DFT results

We ran r2SCAN on rhombohedral Mg₂PH (R3̄m) and found that its principal EFG component Vzz at the H site is 1.14 ×10²¹ V/m², its hydrogen electric field gradient (EFG) asymmetry parameter is 0.00, its modulus of the hydrogen nuclear quadrupole coupling e²Qq/h is 0.079 MHz and its max. NQR freq. (H) is 0.059 MHz. We ran r2SCAN on cubic Na₃AgIn₂ (Fd3̄m) and found that its principal EFG component Vzz at the In site is -0.37 ×10²¹ V/m², its indium electric field gradient (EFG) asymmetry parameter is 0.00, its modulus of the indium nuclear quadrupole coupling e²Qq/h is 6.98 MHz and its max. NQR freq. (In) is 1.16 MHz. We ran r2SCAN on tetragonal ZrPt₅P (P4/mmm) and found that its principal EFG component Vzz at the Zr site is 0.03 ×10²¹ V/m², its principal EFG component Vzz at the P site is 2.56 ×10²¹ V/m² and its phosphorus electric field gradient (EFG) asymmetry parameter is 0.00. When RbPd(SO4)2 (P-1) is calculated with r2SCAN, the principal EFG component Vzz at the Rb site is -2.21 ×10²¹ V/m², the rubidium electric field gradient (EFG) asymmetry parameter is 0.26, the modulus of the rubidium nuclear quadrupole coupling e²Qq/h is 7.14 MHz, the max. NQR freq. (Rb) is 3.61 MHz, the principal EFG component Vzz at the S site is -4.38 ×10²¹ V/m² and the sulfur electric field gradient (EFG) asymmetry parameter is 0.91. We ran r2SCAN on monoclinic Ba₈IrPt₂In (P2/m) and found that its principal EFG component Vzz at the In site is 6.38 ×10²¹ V/m², its indium electric field gradient (EFG) asymmetry parameter is 0.55, its modulus of the indium nuclear quadrupole coupling e²Qq/h is 119 MHz and its max. NQR freq. (In) is 19.4 MHz. We ran r2SCAN on SrPtAs (P-6m2) and found that its principal EFG component Vzz at the Sr site is -2.59 ×10²¹ V/m², its strontium electric field gradient (EFG) asymmetry parameter is 0.00, its modulus of the strontium nuclear quadrupole coupling e²Qq/h is 19.1 MHz, its max. NQR freq. (Sr) is 3.18 MHz, its principal EFG component Vzz at the As site is -8.19 ×10²¹ V/m² and its arsenic electric field gradient (EFG) asymmetry parameter is 0.00. When orthorhombic YbPtAl (Pnma) is calculated with r2SCAN, the principal EFG component Vzz at the Al site is -1.25 ×10²¹ V/m², the aluminum electric field gradient (EFG) asymmetry parameter is 0.20, the modulus of the aluminum nuclear quadrupole coupling e²Qq/h is 4.42 MHz and the max. NQR freq. (Al) is 1.31 MHz. We ran r2SCAN on orthorhombic Ce₃PbSn₆ (Cmmm) and found that its principal EFG component Vzz at the Pb site is 46.5 ×10²¹ V/m² and its lead electric field gradient (EFG) asymmetry parameter is 0.00. When SrBi2InO6 (R3) is calculated with r2SCAN, the principal EFG component Vzz at the Sr site is 5.97 ×10²¹ V/m², the strontium electric field gradient (EFG) asymmetry parameter is 0.00, the modulus of the strontium nuclear quadrupole coupling e²Qq/h is 44.0 MHz, the max. NQR freq. (Sr) is 7.34 MHz, the principal EFG component Vzz at the In site is 3.93 ×10²¹ V/m² and the indium electric field gradient (EFG) asymmetry parameter is 0.00. When monoclinic Co₂Rh₂Ir₃ (C2/m) is calculated with r2SCAN, the principal EFG component Vzz at the Co site is -1.80 ×10²¹ V/m², the modulus of the cobalt nuclear quadrupole coupling e²Qq/h is 18.2 MHz, the max. NQR freq. (Co) is 3.81 MHz, the principal EFG component Vzz at the Rh site is -0.99 ×10²¹ V/m² and the rhodium electric field gradient (EFG) asymmetry parameter is 0.03. When hexagonal CaAg₃Al (P6₃/mmc) is calculated with r2SCAN, the principal EFG component Vzz at the Al site is 0.30 ×10²¹ V/m², the aluminum electric field gradient (EFG) asymmetry parameter is 0.00, the modulus of the aluminum nuclear quadrupole coupling e²Qq/h is 1.07 MHz and the max. NQR freq. (Al) is 0.322 MHz. We ran r2SCAN on hexagonal Y₃Mg₃Pt₂Al (P6̄2m) and found that its principal EFG component Vzz at the Y site is 5.38 ×10²¹ V/m², its yttrium electric field gradient (EFG) asymmetry parameter is 0.49, its principal EFG component Vzz at the Mg site is 0.68 ×10²¹ V/m², its magnesium electric field gradient (EFG) asymmetry parameter is 0.11, its modulus of the magnesium nuclear quadrupole coupling e²Qq/h is 3.27 MHz and its max. NQR freq. (Mg) is 0.978 MHz. When tetragonal NbMn₄Ni₁₅ (P4/mmm) is calculated with r2SCAN, the principal EFG component Vzz at the Nb site is 0.23 ×10²¹ V/m², the niobium electric field gradient (EFG) asymmetry parameter is 0.00, the modulus of the niobium nuclear quadrupole coupling e²Qq/h is 1.79 MHz and the max. NQR freq. (Nb) is 0.298 MHz. We ran r2SCAN+U+rVV10 on monoclinic LiTl₂CrBr₆ (P2₁/c) and found that its principal EFG component Vzz at the Li site is 0.024 ×10²¹ V/m², its lithium electric field gradient (EFG) asymmetry parameter is 0.19, its modulus of the lithium nuclear quadrupole coupling e²Qq/h is 0.023 MHz, its max. NQR freq. (Li) is 0.012 MHz, its principal EFG component Vzz at the Tl site is 4.82 ×10²¹ V/m² and its thallium electric field gradient (EFG) asymmetry parameter is 0.53. When tetragonal RhPdSb (P4/nmm) is calculated with r2SCAN, the principal EFG component Vzz at the Sb site is -12.5 ×10²¹ V/m², the antimony electric field gradient (EFG) asymmetry parameter is 0.00, the modulus of the antimony nuclear quadrupole coupling e²Qq/h is 164 MHz and the max. NQR freq. (Sb) is 49.3 MHz. When cubic CaLaZn₄ (F4̄3m) is calculated with r2SCAN, the principal EFG component Vzz at the Ca site is 0.00 ×10²¹ V/m², the principal EFG component Vzz at the La site is 0.00 ×10²¹ V/m², the principal EFG component Vzz at the Zn site is 1.92 ×10²¹ V/m², the zinc electric field gradient (EFG) asymmetry parameter is 0.00, the modulus of the zinc nuclear quadrupole coupling e²Qq/h is 5.66 MHz and the max. NQR freq. (Zn) is 1.70 MHz.